Q: What does r²SCAN give for AuBaCaSi3 in Fmmm?
A: The E_above_hull is 33 meV atom⁻¹, the cohesive energy Ec is 4.23 eV/atom, the N(EF) is 0.14 per eV per atom, the Sommerfeld constant without mass enhancement is 2.04 mJ/(mol K²), the crystallographic density Dx is 5.29 g/cc and the SOC-corrected formation energy is -0.653 eV/atom.

Q: What does r²SCAN give for HfSnTc in I4/mmm?
A: The E_above_hull is 0.0 meV atom⁻¹, the cohesive energy Ec is 5.70 eV/atom, the N(EF) is 0.36 per eV per atom, the Sommerfeld constant without mass enhancement is 2.55 mJ/(mol K²), the crystallographic density Dx is 10.63 g/cc and the SOC-corrected formation energy is -0.408 eV/atom.

Task: estimate the PBEsol+DMFT result for Co4Ga3Zn in P4/mmm.
Answer: Sommerfeld parameter γ 9.760 mJ/(mol K²)

Task: estimate the r2SCAN+rVV10, harmonic, at constant volume result for rutile GeO2 in P4_2/mnm.
Answer: lattice specific heat at 298 K in the harmonic approximation (r2SCAN) 50.1 J/(mol K)
As measured, it has a heat capacity of 50.166 J/(mol K) (crII, 298.15 K).

Task: estimate the r2SCAN+rVV10 result for BaBi2F12 in P-1.
Answer: vibrational contribution to the entropy at 50 K 54 J/(mol K), vibrational contribution to the entropy at 100 K 148 J/(mol K), vibrational contribution to the entropy at 200 K 308 J/(mol K), vibrational contribution to the entropy at 298 K 428 J/(mol K), vibrational contribution to the entropy at 600 K 666 J/(mol K) and vibrational contribution to the entropy at 1000 K 850 J/(mol K)

Q: What does r²SCAN give for PtAl:Au (2 Au_Pt per 12 Pt sites)?
A: The reaction volume change ΔV/V0 (elements → compound) is -6.39 %, the enthalpy of formation from the elements is -0.994 eV/atom and the energy above competing phases is 0.015 eV/atom.

Q: What does PBEsol+DMFT give for Ni3Au2Ga2 in R-3m?
A: The Sommerfeld parameter γ is 11.263 mJ/(mol K²).

Q: What does r²SCAN give for K2O7Pu2 in C2/c?
A: The heat capacity Cv at 50 K is 59 J/(mol K), the heat capacity Cv at 100 K is 123 J/(mol K), the heat capacity Cv at 200 K is 197 J/(mol K), the heat capacity Cv at 298 K is 229 J/(mol K), the heat capacity Cv at 600 K is 261 J/(mol K) and the heat capacity Cv at 1000 K is 270 J/(mol K).

Q: What does r²SCAN give for Hf4FeP in P4/mcc?
A: The E_above_hull is 120 meV atom⁻¹, the cohesive energy Ec is 6.10 eV/atom, the N(EF) is 0.69 per eV per atom, the Sommerfeld constant without mass enhancement is 9.72 mJ/(mol K²), the crystallographic density Dx is 12.28 g/cc and the SOC-corrected formation energy is -0.521 eV/atom.

Task: estimate the r²SCAN result for GaPd12Y3 in P4/mmm.
Answer: E_above_hull 17 meV atom⁻¹, cohesive energy Ec 4.80 eV/atom, N(EF) 0.57 per eV per atom, Sommerfeld constant without mass enhancement 21.6 mJ/(mol K²) and crystallographic density Dx 10.11 g/cc

Q: What does r2SCAN+rVV10 give for Zr2Se2BrCl in Pmm2?
A: The E_above_hull is 9 meV atom⁻¹, the cohesive energy Ec is 5.07 eV/atom, the N(EF) is 0.42 per eV per atom, the Sommerfeld constant without mass enhancement is 5.88 mJ/(mol K²) and the crystallographic density Dx is 5.07 g/cc.

Task: estimate the PBEsol+DMFT result for ScPdGa in Pnma.
Answer: Sommerfeld parameter γ 3.246 mJ/(mol K²)

Q: What does r2SCAN+rVV10 give for Tl5Sr3Br12 in P-62m?
A: The E_above_hull is 58 meV atom⁻¹, the cohesive energy Ec is 3.30 eV/atom, the N(EF) is 0.40 per eV per atom, the Sommerfeld constant without mass enhancement is 19.0 mJ/(mol K²), the crystallographic density Dx is 5.45 g/cc and the SOC-corrected formation energy is -1.492 eV/atom.

Task: estimate the PBEsol+DMFT result for CoGeN2 in P6_3/mmc.
Answer: Sommerfeld parameter γ 5.448 mJ/(mol K²)

Task: estimate the r²SCAN result for ordered Ta0.5Nb1.5Ga in Cmmm.
Answer: E_above_hull 95 meV atom⁻¹, cohesive energy Ec 5.77 eV/atom, N(EF) 0.52 per eV per atom, Sommerfeld constant without mass enhancement 3.69 mJ/(mol K²), crystallographic density Dx 9.81 g/cc and SOC-corrected formation energy -0.282 eV/atom

Task: estimate the r²SCAN result for Ge2Rh5Sc2Zr in P4/mbm.
Answer: E_above_hull 91 meV atom⁻¹, cohesive energy Ec 5.76 eV/atom, N(EF) 0.35 per eV per atom, Sommerfeld constant without mass enhancement 8.3 mJ/(mol K²) and crystallographic density Dx 8.58 g/cc

Task: estimate the r²SCAN result for LaMgCu5 in Pnma.
Answer: E_above_hull 0.0 meV atom⁻¹, cohesive energy Ec 3.76 eV/atom, N(EF) 0.41 per eV per atom, Sommerfeld constant without mass enhancement 6.72 mJ/(mol K²) and crystallographic density Dx 7.13 g/cc

Q: What does r²SCAN give for Au6Ba2Ge in P-3m1?
A: The E_above_hull is 107 meV atom⁻¹, the cohesive energy Ec is 3.67 eV/atom, the N(EF) is 0.30 per eV per atom, the Sommerfeld constant without mass enhancement is 6.30 mJ/(mol K²), the crystallographic density Dx is 12.03 g/cc and the SOC-corrected formation energy is -0.486 eV/atom.

Q: What does r²SCAN give for Ag3P2O7 in Imma?
A: The heat capacity Cv at 50 K is 68 J/(mol K), the heat capacity Cv at 100 K is 118 J/(mol K), the heat capacity Cv at 200 K is 176 J/(mol K), the heat capacity Cv at 298 K is 214 J/(mol K), the heat capacity Cv at 600 K is 266 J/(mol K) and the heat capacity Cv at 1000 K is 286 J/(mol K).

Task: estimate the PBEsol+DMFT result for the (010) surface of V4Pd in Fmmm (4.2 Å film).
Answer: Sommerfeld parameter γ 24.975 mJ/(mol K²)

Q: What does r²SCAN give for Ga2HfZn2 in Cmcm?
A: The E_above_hull is 38 meV atom⁻¹, the cohesive energy Ec is 3.30 eV/atom, the N(EF) is 0.28 per eV per atom, the Sommerfeld constant without mass enhancement is 3.30 mJ/(mol K²), the crystallographic density Dx is 9.30 g/cc and the SOC-corrected formation energy is -0.299 eV/atom.

Task: estimate the r2SCAN+U result for O5Sr2Ti2 in P4/mmm.
Answer: E_above_hull 78 meV atom⁻¹, N(EF) 0.15 per eV per atom, Sommerfeld constant without mass enhancement 3.24 mJ/(mol K²) and crystallographic density Dx 4.94 g/cc

Task: estimate the r2SCAN+rVV10, harmonic result for Sb2Tb in Cmce.
Answer: upper limit of the r2SCAN phonon spectrum 182 cm-1, r2SCAN vibrational entropy at 298 K 130.5 J/(mol K), largest imaginary phonon frequency (r2SCAN, given as negative, 0 if none) 0 cm-1, square root of the one-axis MSD of antimony atoms at 0 K calculated with the r²SCAN functional 0.0379 Å, antimony phonon band centre ωav (r2SCAN) 110 cm-1 and mean force constant of Sb (r2SCAN) 95 N/m

Q: What does r²SCAN give for Ni3Pt2 in I4/mmm?
A: The E_above_hull is 92 meV atom⁻¹, the cohesive energy Ec is 5.09 eV/atom, the N(EF) is 1.07 per eV per atom, the Sommerfeld constant without mass enhancement is 12.55 mJ/(mol K²), the crystallographic density Dx is 14.92 g/cc and the SOC-corrected formation energy is -0.019 eV/atom.